Simulation summary

At the r²SCAN with HSE06 band edges level, a N dopant on an O site in tetragonal Sr2GaNbO6 (space group I4/m) (crystallographic site 4e, x/a = 0, y/b = 0, z/c = 0.25) shows a (3+/2+) defect level above the top of the valence band of 0.77 eV, a (3+/2+) defect level below the bottom of the conduction band of 4.19 eV, a (2+/0) defect level above the top of the valence band of 1.52 eV, a (2+/0) defect level below the bottom of the conduction band of 3.43 eV, an acceptor ionization energy (0/-) of 1.61 eV and a (0/-) defect level below the bottom of the conduction band of 3.34 eV.
According to r²SCAN with HSE06 band edges, a La dopant on a Sr site in monoclinic Sr9Cu2Zn4O14 (space group C2/m) (4i site at (0.19, 0, 0.73)) has a (+/-) defect level above the top of the valence band of 3.24 eV and a (+/-) defect level below the bottom of the conduction band of 0.40 eV.
At the DD-RSH-CAM level, antisite Ga on the In sublattice in cubic In3GaO6 (space group Ia-3) shows a (2+/0) defect level above the top of the valence band of 1.55 eV and a (2+/0) defect level below the bottom of the conduction band of 2.27 eV.
At the HSE06 level, H at an interstitial site in tetragonal Sr4SbAsO (space group I4mm) shows a (+/-) defect level above the top of the valence band of 0.90 eV and a (+/-) defect level below the bottom of the conduction band of 0.84 eV.
At the HSE06 level, Nb on Ti's site in Hf2TiS6 (space group C2/m) shows a (+/0) defect level above the top of the valence band of 0.89 eV, a donor ionization energy (+/0) of 0.42 eV, an acceptor ionization energy (0/-) of 1.20 eV and a (0/-) defect level below the bottom of the conduction band of 0.11 eV.
At the r²SCAN with HSE06 band edges level, F on O's site in HfSnSi2O7 (space group C2) (site 4c at 0.14 0.19 0.26) shows a (+/0) defect level above the top of the valence band of 2.68 eV and a donor ionization energy (+/0) of 1.49 eV.
At the DD-RSH-CAM level, Y on Th's site in Rb2ThF6 (space group P-62m) (remark: further charges may be stable) shows an acceptor ionization energy (0/-) of 4.26 eV and a (0/-) defect level below the bottom of the conduction band of 8.40 eV.
At the DD-RSH-CAM level, antisite F on the S sublattice in triclinic SrSbS2F (space group P-1) (2i site at (0.22, 0.96, 0.19)) shows a (+/-) defect level above the top of the valence band of 2.17 eV and a (+/-) defect level below the bottom of the conduction band of 0.28 eV.
According to r²SCAN+rVV10 with HSE06 band edges, a Ca dopant on a La site in NaCl-type lanthanum monophosphide has an acceptor ionization energy (0/-) of 0.00 eV and a (0/-) defect level below the bottom of the conduction band of 0.12 eV.
According to r²SCAN with HSE06 band edges, a Mg dopant on a Cu site in tetragonal LaBiCu2O2Se2 (space group P4mm) has a (+/0) defect level above the top of the valence band of 1.01 eV and a donor ionization energy (+/0) of 0.00 eV.
According to r2SCAN, Rh on Si's site in amorphous Si3N4 (mean over sites) (remark: the same calculation in HSE06 failed its lab check in oxides; a learned potential made the glass) has a (+/0) defect level above the top of the valence band of 0.21 eV, an acceptor ionization energy (0/-) of 0.97 eV, a (-/2-) defect level above the top of the valence band of 1.68 eV, a (2-/3-) defect level above the top of the valence band of 2.35 eV and a (0/2-) defect level above the top of the valence band of 1.33 eV.
According to HSE06, antisite Te on the Cd sublattice in cubic Cd7ZnTe8 (space group F-43m) (position 4a, x/a = 0, y/b = 0, z/c = 0) (remark: further charges may be stable) has a (2+/+) defect level above the top of the valence band of 0.22 eV, a (2+/+) defect level below the bottom of the conduction band of 1.39 eV, a (+/0) defect level above the top of the valence band of 0.53 eV and a donor ionization energy (+/0) of 1.07 eV.
According to HSE06, antisite Ge on the Zr sublattice in scheelite-type zirconium orthogermanate (remark: further charges may be stable) has a (4+/0) defect level above the top of the valence band of 1.09 eV, a (4+/0) defect level below the bottom of the conduction band of 4.69 eV, a (0/2-) defect level above the top of the valence band of 3.65 eV and a (0/2-) defect level below the bottom of the conduction band of 2.13 eV.
According to r²SCAN with HSE06 band edges, a N dopant on an O site in orthorhombic Mg3ZnO4 (space group Cmmm) (Wyckoff site 4h, x = 0.25, y = 0, z = 0.5) has a (+/0) defect level above the top of the valence band of 1.42 eV, a donor ionization energy (+/0) of 3.87 eV, an acceptor ionization energy (0/-) of 2.20 eV and a (0/-) defect level below the bottom of the conduction band of 3.09 eV.
According to r²SCAN with HSE06 band edges, a F dopant on a S site in orthorhombic Li2CdSnS4 (space group Pmn21) (position 2a, x/a = 0, y/b = 0.34, z/c = 0.11) (remark: further charges may be stable) has a (+/-) defect level above the top of the valence band of 1.97 eV and a (+/-) defect level below the bottom of the conduction band of 1.10 eV.
At the r²SCAN+rVV10 with HSE06 band edges level, a Sc vacancy in monoclinic SrAuScTe3 (space group P21/m) shows an acceptor ionization energy (0/-) of 0.01 eV, a (0/-) defect level below the bottom of the conduction band of 0.68 eV, a (-/2-) defect level above the top of the valence band of 0.04 eV, a (-/2-) defect level below the bottom of the conduction band of 0.65 eV, a (2-/3-) defect level above the top of the valence band of 0.10 eV and a (2-/3-) defect level below the bottom of the conduction band of 0.59 eV.